AlMnSi (space group Fdd2) by r²SCAN => crystal density 4.93 g/cc, energy relative to competing phases 61 meV per atom, E_coh per atom 4.09 eV per atom
B₃PN₂ (space group Imm2) by PET-OMAD-S (machine-learned potential) => v_L (polycrystal) 12.87 km/s, transverse wave speed c_T in a polycrystalline solid 8.033 km/s, Debye temperature Θ_D from the average sound velocity 1339 K